When ScSbO4 [Pmmm] is calculated with DFT-r2SCAN, the unit cell volume is 143.5 Å³ and the number of formula units Z is 2. We ran r2SCAN+rVV10 on cubic trihafnium tetranitride [I-43d] and found that its unit cell volume is 298.8 Å³ and its number of formula units Z is 4.